Simulation summary

Within r²SCAN, the cubic PtVTa₆(110) surface (#200) (terminated by VPt over 2 Ta) is found to have a work function of 4.2 eV.
Within HSE, conduction electrons in cubic Pt₂Nd₂O₇ (#227) is found to have a thermoelectric power at 900 K and a carrier density of 1e+18 cm⁻³ of -683 uV/K, a thermoelectric power at 900 K and a carrier density of 1e+19 cm⁻³ of -485 uV/K, a thermoelectric power at 900 K and a carrier density of 1e+20 cm⁻³ of -290 uV/K and a thermoelectric power at 900 K and a carrier density of 1e+21 cm⁻³ of -116 uV/K.
hexagonal InAg₆Sb (#187) was studied in GGA-PBEsol, where its mean atomic volume equals 18 Å³ per atom.
Within phonons at Γ and the response to a field (r2SCAN+rVV10), tetragonal LaTlF₄ (#123) is found to have a total (electronic + ionic) dielectric constant passed to AMSET of 12.8 and an effective PO phonon energy ħω_PO of 39 meV.